r2SCAN+SOC run on Fe9NbSc2 in R-3m, no. 166 finished: spin magnetisation = 1.26 T
r2SCAN run on ZnCu2SiTe3S in Cm, no. 8, temp. 600 K finished: Λ_median of heat-carrying phonons = 54 nm, median group velocity of heat-carrying phonons = 2.2 km s⁻¹, median heat-carrier lifetime = 20 ps
r2SCAN run on Al10Ba3GeO20 in C2/m, no. 12, temp. 600 K finished: frequency below which phonons contribute 50% of κL = 55 1/cm, frequency below which phonons contribute 90% of κL = 399 1/cm
r2SCAN run on Ag2Ca3Ge4 in C2/m, no. 12 finished: average interband dielectric loss factor ε″ over the 800–2500 nm band = 18
r2SCAN run on MnMo5Ta6(001) slab in Immm, no. 71, terminated by Ta2Mo2 over Ta2MoMn finished: surface energy per unit area = 2.97 J m-2
PBEsol+SOC run on Ir2La3B2N3 in I4/mmm, no. 139 finished: (1/ρ)(dρ/dT) at 300 K = 0.42 % per K, electrical resistivity at 77 K = 5.2 uOhm cm, 8 nm wire resistivity at 300 K along the best of three axes = 62 uOhm cm, electronic mean free path λ at T = 300 K weighted by contribution to the current = 7.2 nm, Drude relaxation time at 300 K = 14 fs, electronic heat conductivity λe at 300 K by the Wiedemann–Franz–Lorenz law = 16 W/mK
r2SCAN with HSE06 band edges run on Ba3Si4P6 in P21/m, no. 11, oxygen on the phosphorus site (O_P), Wyckoff position 4f (0.29, 0.0, 0.18), growth conditions most favorable for the defect finished: formation energy ΔEf with the Fermi level at the center of the bandgap = 0.90 eV
r2SCAN+rVV10 run on zinc hypophosphite in Pmma, no. 51 finished: density-of-states mass md* for holes = 4.1 m_0, effective density of states for holes at T = 300 K = 2.1e+20 cm^-3, E(VB) − E(VB−1) = 0.00 eV